First-principles data

Ba2CuO3 (space group Immm), +1.5% biaxial strain in the (001) plane, other dimensions held; GGA-PBEsol; minimum optical phonon frequency ω_min at the Γ point (imaginary modes negative): 85.09 1/cm
TaNbV2O10 (space group Amm2, orthorhombic); r²SCAN; minimum optical phonon frequency ω_min at the Γ point (imaginary modes negative): -81.81 1/cm; average high-frequency dielectric constant: 4.858; n∞ (orientational average): 2.204
In3GaP3As (space group Cm), -2.4% biaxial strain in the (001) plane; HSE06; minimum optical phonon frequency ω_min at the Γ point (imaginary modes negative): 48.63 1/cm
Cd2OS (space group P3m1, trigonal), at 1 gigapascals; GGA-PBEsol; minimum optical phonon frequency ω_min at the Γ point (imaginary modes negative): 38.07 1/cm
3R-NbS2, -0.5% biaxial strain parallel to (0001); optB88-vdW; minimum optical phonon frequency ω_min at the Γ point (imaginary modes negative): 208.8 1/cm
CaAl2S4 (space group R-3m, rhombohedral), +1.5% [1-100]/[0001] shear strain; HSE06+D3; minimum optical phonon frequency ω_min at the Γ point (imaginary modes negative): 53.36 1/cm
AuAgCu2 (space group I4/mmm, tetragonal); PET-MAD-S 1.6 (machine-learned potential); minimum optical phonon frequency ω_min at the Γ point (imaginary modes negative): 92.41 1/cm
PbSe2 (space group I4/mcm); LDA; minimum optical phonon frequency ω_min at the Γ point (imaginary modes negative): -49.72 1/cm
GaAl4N5 (space group R3m, rhombohedral), at 4 gigapascals; GGA-PBEsol; minimum optical phonon frequency ω_min at the Γ point (imaginary modes negative): 108.2 1/cm; lattice thermal conductivity at room temperature, averaged over x, y and z: 139.6 W/mK; in-plane (⊥ c) lattice thermal conductivity at room temperature: 178.0 W/mK; isotropic average of the lattice thermal conductivity tensor at room temperature in the absence of isotopic disorder: 144.7 W/mK
Hf2GaC (space group P63/mmc, hexagonal); r²SCAN; minimum optical phonon frequency ω_min at the Γ point (imaginary modes negative): 53.62 1/cm
InGa3P2As2 (space group R3m); MACE-MPA-0 (machine-learned potential); minimum optical phonon frequency ω_min at the Γ point (imaginary modes negative): 44.16 1/cm
Cd2GeTe4 (space group I-4, tetragonal); HSE06; minimum optical phonon frequency ω_min at the Γ point (imaginary modes negative): 45.15 1/cm
Cd2Mg3S2Te3 (space group R3m), +2% biaxial strain in the (0001) plane, other dimensions held; r²SCAN; minimum optical phonon frequency ω_min at the Γ point (imaginary modes negative): 25.91 1/cm
SrTaPt (space group P4/nmm); HSE12s; minimum optical phonon frequency ω_min at the Γ point (imaginary modes negative): 78.32 1/cm
Rh2CuV (space group Fm-3m, cubic), in the Rh2CuPb lattice; r²SCAN; minimum optical phonon frequency ω_min at the Γ point (imaginary modes negative): 77.44 1/cm
TiIrZnCu (space group F-43m, cubic); HSE06; minimum optical phonon frequency ω_min at the Γ point (imaginary modes negative): 126.5 1/cm
HfTi2AlB (space group P4/mmm, tetragonal), in the HfTi2InB lattice; PET-OMat-S (machine-learned potential); minimum optical phonon frequency ω_min at the Γ point (imaginary modes negative): 148.5 1/cm
In4PSb3 (space group R3m, rhombohedral); GGA-PBEsol; minimum optical phonon frequency ω_min at the Γ point (imaginary modes negative): 28.00 1/cm
BaMg2PtSi (space group I4mm); GGA-PBEsol; minimum optical phonon frequency ω_min at the Γ point (imaginary modes negative): 82.76 1/cm; phonon-limited basal-plane resistivity at room temperature: 38.49 μΩ cm; phonon-limited resistivity along the c axis at room temperature: 12.55 μΩ cm; dimensionless electron–phonon coupling λel-ph: 0.284; electron mean free path at room temperature: 9.627 nm
Zn5S2SeTe2 (space group R3m, rhombohedral); r²SCAN; minimum optical phonon frequency ω_min at the Γ point (imaginary modes negative): 34.84 1/cm
Ag2CuSbSe4 (space group I-42m); r²SCAN; minimum optical phonon frequency ω_min at the Γ point (imaginary modes negative): 34.82 1/cm; lattice thermal conductivity at room temperature, averaged over x, y and z: 0.761 W/mK; in-plane (⊥ c) lattice thermal conductivity at room temperature: 0.798 W/mK; c-axis lattice thermal conductivity at room temperature: 0.686 W/mK; isotropic average of the lattice thermal conductivity tensor at room temperature in the absence of isotopic disorder: 0.762 W/mK
SrZnInGa2 (space group Imm2); PET-OMAD-S (machine-learned potential); minimum optical phonon frequency ω_min at the Γ point (imaginary modes negative): 61.76 1/cm
WTiC2 (space group P-6); GGA-PBEsol; minimum optical phonon frequency ω_min at the Γ point (imaginary modes negative): 88.05 1/cm
anatase TiO2 (space group I41/amd); r²SCAN+D3(BJ); minimum optical phonon frequency ω_min at the Γ point (imaginary modes negative): 156.8 1/cm
SrGaP (space group P4/nmm, tetragonal); GGA-PBEsol; minimum optical phonon frequency ω_min at the Γ point (imaginary modes negative): -53.77 1/cm
MgLaNi2Zn2 (space group P-3m1, trigonal); SevenNet-0 (machine-learned potential); minimum optical phonon frequency ω_min at the Γ point (imaginary modes negative): 63.22 1/cm
TiTaInC (space group P63mc, hexagonal); HSE06; minimum optical phonon frequency ω_min at the Γ point (imaginary modes negative): 62.02 1/cm
Sc3InGaN5 (space group Imm2, orthorhombic); GGA-PBEsol; minimum optical phonon frequency ω_min at the Γ point (imaginary modes negative): 25.23 1/cm
RuW3CN3 (space group P-6m2, hexagonal); GGA-PBEsol; minimum optical phonon frequency ω_min at the Γ point (imaginary modes negative): -150.4 1/cm
InAl3P3Sb (space group Pmm2, orthorhombic), -3% biaxial strain parallel to (001); PET-OMAD-S (machine-learned potential); minimum optical phonon frequency ω_min at the Γ point (imaginary modes negative): 57.62 1/cm
HfZrS2Te2, 2D sheet, uniaxial ΔL/L0 = +1.5% along the in-plane direction orthogonal to a shortest lattice vector; GGA-PBEsol; minimum optical phonon frequency ω_min at the Γ point (imaginary modes negative): 54.80 1/cm
Ti3VIn2 (space group P4/mmm, tetragonal), at 10 gigapascals; PET-OMat-S (machine-learned potential); minimum optical phonon frequency ω_min at the Γ point (imaginary modes negative): 93.13 1/cm